monoclinic Al7 Sn3 (C2/m)
functional: PBEsol
unit-cell volume (Z = 2): 392.3 Å³

ilmenite-type ZnSnO3 (R-3)
functional: LDA
unit-cell volume (hexagonal axes, Z = 6): 333.3 Å³
volume per atom: 11.11 Å³

monoclinic Cl1 O4 Pa1 Ti1 (C2/m)
functional: r²SCAN
unit-cell volume: 469.3 Å³
number of atoms in the cell: 28
volume per atom: 16.76 Å³

monoclinic Ga1 In2 Pd2 (Cm)
functional: PBEsol
unit-cell volume (Z = 2): 186.3 Å³

hexagonal Al1 C1 O1 Tl1 (P6₃mc)
functional: PBE
unit-cell volume (Z = 2): 110.1 Å³

tetragonal Li5 Sb1 Se1 (P4/mmm)
functional: r²SCAN
unit-cell volume: 125.2 Å³
number of atoms in the cell: 7
volume per atom: 17.88 Å³

trigonal Li1 S3 Zr2 (P3₁)
functional: r²SCAN
unit-cell volume (Z = 6): 627.1 Å³
volume per atom: 17.42 Å³

monoclinic Na3 Pa1 Se6 Sn2 (C2/m)
functional: r²SCAN+rVV10
unit-cell volume: 629.3 Å³
number of formula units Z: 2

orthorhombic O4 Pt1 Ti1 (Immm)
functional: SevenNet-l3i5 (machine-learned potential)
unit-cell volume (Z = 8): 534.9 Å³

monoclinic Pb1 S3 Sn1 Tl2 (Cm)
functional: PET-MAD-S 1.6 (machine-learned potential)
unit-cell volume (14 atoms): 396.3 Å³
volume per atom: 28.30 Å³

monoclinic Cs2 Se4 Sn2 Sr1 (C2/m)
functional: r²SCAN+rVV10
unit-cell volume (Z = 2): 618.1 Å³

spiroffite-type Co₂Te₃O₈
functional: r²SCAN
unit-cell volume: 754.5 Å³
number of formula units Z: 4
volume per atom: 14.51 Å³

NiSbSe (P213)
functional: r²SCAN
unit-cell volume (Z = 4): 227.2 Å³
volume per atom: 18.93 Å³

monoclinic Cd1 Cu2 Se2 Si1 Te2 (C2)
functional: HSE06
unit-cell volume (16 atoms): 406.4 Å³

orthorhombic Ca1 Sn1 Sr1 (Pnma)
functional: PBEsol
unit-cell volume (Z = 4): 405.6 Å³

tetragonal Fe1 Ir2 Mn1 (P4/mmm)
functional: PBE
unit-cell volume (4 atoms): 52.84 Å³

trigonal Mg1 O2 Zn1 (P3m1)
functional: r²SCAN
unit-cell volume: 47.29 Å³
number of formula units Z: 1

La3AgSnS7 (P63)
functional: r²SCAN
unit-cell volume (24 atoms): 576.0 Å³
volume per atom: 24.00 Å³

RuRhPtAl (F-43m)
functional: PBEsol
unit-cell volume (16 atoms): 225.0 Å³

monoclinic Nb6 V1 (C2/m)
functional: r²SCAN
unit-cell volume: 243.4 Å³
number of atoms in the cell: 14

tetragonal Bi1 La2 O2 (I4/mmm)
functional: SevenNet-l3i5 (machine-learned potential)
unit-cell volume: 239.0 Å³
number of formula units Z: 2

hexagonal Hf1 Ni1 Si1 (P6₃mc)
functional: r²SCAN
unit-cell volume (Z = 2): 88.92 Å³
volume per atom: 14.82 Å³

orthorhombic Nb3 Ta1 (Cmcm)
functional: HISS
unit-cell volume: 287.0 Å³
number of formula units Z: 4

tetragonal Bi1 O3 Ti1 (P4mm)
functional: r²SCAN+U+rVV10
unit-cell volume (5 atoms): 67.65 Å³